{"compound": "dimorphite (As4S3)", "space_group": "Pnma", "method": "r2SCAN+D4", "conventional cell volume [Å³]": 753.5, "number of atoms in the cell": 28}
{"compound": "Sc2I3Cl", "space_group": "C2/m", "method": "r2SCAN+rVV10", "unit-cell volume (24 atoms) [Å³]": 751.9}
{"compound": "tetragonal CdKRbS2", "space_group": "I-4m2, tetragonal", "method": "DFT-PBEsol", "cell volume (10 atoms) [Å³]": 296.4}
{"compound": "monoclinic Ge3N8Si3", "space_group": "Pm, monoclinic", "method": "PET-MAD-S 1.6 (machine-learned potential)", "unit cell volume [Å³]": 158.4, "number of atoms in the cell": 14, "volume per atom [Å³]": 11.31}
{"compound": "tetragonal P2Ru2Tb", "space_group": "I4/mmm, tetragonal", "method": "DFT-r2SCAN", "unit-cell volume [Å³]": 155.7, "number of atoms in the cell": 10, "volume per atom [Å³]": 15.57}
{"compound": "orthorhombic AlB2Re2", "space_group": "Cmmm, orthorhombic", "method": "DFT-r2SCAN", "unit cell volume (10 atoms) [Å³]": 106.0}
{"compound": "tetragonal Au4Ta", "space_group": "I4/m, tetragonal", "method": "DFT-r2SCAN", "unit cell volume [Å³]": 173.0, "number of formula units Z": 2}
{"compound": "WSe2", "space_group": "P42/mnm", "method": "DFT-HSE06", "cell volume V (6 atoms) [Å³]": 125.6, "volume per atom [Å³]": 20.94}
{"compound": "tetragonal Al7Cd6GaPt2Sr4", "space_group": "I-42m, tetragonal", "method": "DFT-HSE06", "unit-cell volume [Å³]": 924.6, "number of atoms in the cell": 40}
{"compound": "orthorhombic GaNa3P2", "space_group": "Ibam, orthorhombic", "method": "DFT-r2SCAN", "unit-cell volume (Z = 4) [Å³]": 541.4}
{"compound": "triclinic O4Ra3S2Sr3", "space_group": "P-1, triclinic", "method": "DFT-PBEsol", "unit cell volume (12 atoms) [Å³]": 284.1}
{"compound": "ScGe2BiTe5", "space_group": "P3m1", "method": "r2SCAN+rVV10", "volume of the conventional unit cell [Å³]": 267.0, "number of atoms in the cell": 9}
{"compound": "trigonal CNTa2Zr2", "space_group": "P3m1, trigonal", "method": "r2SCAN+SOC", "conventional cell volume (6 atoms) [Å³]": 89.86, "volume per atom [Å³]": 14.98}
{"compound": "monoclinic As6Cd2Ge3Mg", "space_group": "C2, monoclinic", "method": "PET-OMat-S (machine-learned potential)", "cell volume V [Å³]": 629.9, "number of formula units Z": 2}
{"compound": "cubic AgAsMg", "space_group": "F-43m, cubic", "method": "DFT-r2SCAN", "unit cell volume (12 atoms) [Å³]": 248.2}
{"compound": "hexagonal Au5Li", "space_group": "P-62m, hexagonal", "method": "TM", "unit cell volume (6 atoms) [Å³]": 99.14}